Compound & Symmetry & System & Theory & Remark & Result \\
\hline
Ir$_2$W & Cmcm & - & r2SCAN & - & mean imaginary part of the interband dielectric function from 800 to 2500 nm 59 \\
PSc$_8$Se$_3$Te$_3$ & R$\bar{3}$m & - & r2SCAN & - & CIELAB lightness L* 64; a* value 11; b* value 11; C*$_{ab}$ 16 \\
PdGa2S4 & C2/m & - & rVV10 & without LO-TO splitting & top zone-centre optical mode 373 cm^-1 \\
AuS$_4$V$_2$ & Imm2 & - & r2SCAN & - & ratio of bulk to shear moduli (K/G) 1.99; longitudinal elastic wave velocity (v$_l$) 4.34 km s⁻¹; S-wave velocity V$_S$ 2.38 km s⁻¹; mean sound speed 2.66 km s⁻¹; T$_{Debye}$ 294 K; theoretical minimum κ$_L$ 0.70 W/m·K \\
YTi0.25Mn0.75O3 & Pnma & random alloy & r2SCAN+U & - & volume per atom 11.5 Å³ per atom \\
Br$_3$Tl & C2/m & - & r2SCAN+rVV10 & - & electric field gradient V$_{zz}$ at Tl 0.77 ×10²¹ V/m²; Tl-site field-gradient asymmetry parameter 0.68 \\
CuLaOSe & P4/nmm & point defect $\mathrm{Zr_{La}}$ & DD-RSH-CAM & - & ε(1+/0) − E$_v$ 2.21 eV; E$_c$ − ε(1+/0) 1.08 eV \\
BeHg$_3$S$_4$ & P6$_3$mc & - & r2SCAN+rVV10 & - & total magnetic moment per atom 0.00 μB per atom \\
NPtVZr$_2$ & P4/mmm & - & r2SCAN & - & bare plasma frequency ω$_{pl}$ 2.92 eV; rms Fermi velocity ⟨v_F²⟩^(1/2) 5.94 ×10⁵ m/s; product of resistivity and mean free path 37.2 ×10⁻¹⁶ Ω m²; smallest intraband plasma frequency 1.16 eV; plasma frequency along the direction where it is highest 3.48 eV; resistivity × MFP along the best axis 26.8 ×10⁻¹⁶ Ω m² \\
ZrNbN2 & P4/mmm & - & SevenNet-0 (machine-learned potential) & - & lowest Γ-point phonon frequency excluding acoustic modes (imaginary reported as negative) -216.4 cm^-1 \\
C$_8$H$_5$FO$_4$ & P2$_1$/m & - & r2SCAN+rVV10 & - & shortest H–O bond length 1.02 angstrom; shortest C–H bond length 1.08 angstrom; shortest C–O bond length 1.23 angstrom; shortest C–F bond length 1.34 angstrom; smallest carbon–carbon separation d$_{min}$ 1.38 angstrom \\
AuBa$_4$Pd$_2$ & I$\bar{4}$2d & - & r2SCAN & - & wavelength at the reflectance minimum 550 nm; R$_{min}$ at the reflectivity dip 32 % \\